Calculated properties

[DFT (r2SCAN)] Tc2Al in #139: colour CIELAB (L*) = 79, colour CIELAB (a*) = 4, colour CIELAB (b*) = -8, colour CIELAB (C*) = 9